DFT results

1. hexagonal InAlO3 [P63/mmc]: DFT-HSE06 highest vibration at Γ, without the longitudinal shift, in HSE06 790 cm⁻¹, scattering efficiency of the strongest Raman line above 50 cm⁻¹ in HSE06 35.4 10⁻⁹ per cm and steradian, scattering efficiency of all the Raman lines above 50 cm⁻¹, longitudinal ones aside, in HSE06 58.8 10⁻⁹ per cm and steradian, share of the strongest Raman line in the spectrum's area, in HSE06 60 %, frequency of the strongest Raman line in HSE06 681 cm⁻¹